Calculated properties

TlFeS₂ in C2/m by PBE => net magnetization 0.00 μB per atom
Sc₃Ni₆SiB₂ in R3̄m by r²SCAN => E_hull (compound itself excluded from the hull) 20 meV/atom
VO in Pmmn by r2SCAN+rVV10 => density ρ 5.78 g/cc, cohesive energy 6.17 eV per atom; vs measured: VO (Fm-3m): cohesive energy = 1195 kJ/mol (heats of formation); VO (rock salt, Fm-3m): density = 5.55 g/cm³ (298.15 K, highly defective lattice, about 15% below X-ray density, pyknometry)
NbSBr in R3m by HSE06 => theoretical energy gap 1.02 eV
PtAg in R-3m, on the lattice of PtCu by PBEsol => basal-plane ρλ 6.631 10⁻¹⁶ Ω m², ρ × λ parallel to the c axis 15.93 10⁻¹⁶ Ω m²
NiIn₂S₄ in Imma by PBE => formation enthalpy -0.45 eV per atom
NiCuSn in P3m1 by r²SCAN => lowest Γ-point phonon frequency excluding acoustic modes (imaginary reported as negative) 104.3 cm⁻¹
hexagonal ZrP in P63/mmc by r2SCAN, for the best-conducting or the mean polarisation (remark: above a zero of ε1 at 1.88 eV that is too damped to count) => energy of the lowest-lying plasmon mode for the most conducting or the mean polarization 18.91 eV
HfNbGaC in P3m1 by PBEsol => density ρ 9.81 g/cc, density of states at the Fermi level 0.37 per eV per atom
NaGa₄ in I4/mmm by PBEsol => bulk resistivity at room temperature 13.7 μΩ·cm
matlockite-type PbFBr, at the lattice parameters of PbFCl by HSE06@PBE => theoretical direct gap Eg,dir 3.387 eV
TiGeTe₂Se in Pnma by r2SCAN+D4 => density ρ 5.49 g/cc, E_hull (compound itself excluded from the hull) 21 meV/atom
K₃As₇ in P2₁/m by r2SCAN+rVV10 => net magnetization 0.00 μB per atom
Zr₃Al in Pm3̄m, at p = 6 GPa by PBE+SOC => near-Fermi-level density of states (DOS, window half-width ≈ 0.2 eV) 0.678 states/eV per atom, avg. Fermi velocity vF 3.656 10⁵ m/s
IrTe in P6₃/mmc by PBE => net magnetization 0.00 μB per atom
SnS₂(111) slab in Fd3̄m by HSE06, with the vacuum from r2SCAN+rVV10 => surface HSE06 ionisation potential (IP) 6.71 eV, electron affinity χ of the lowest-energy surface calculated with HSE06 4.69 eV; vs measured: SnS2 (P-3m1): surface ionisation energy = 6.44 eV (single crystal, 300 K, slight surface contamination, possible band bending, XPS), surface electron affinity = 4.2 eV